With r²SCAN, we obtain for body-centered cubic Au a unit cell volume of 35.33 Å³, a number of atoms in the cell of 2 and a volume per atom of 17.66 Å³.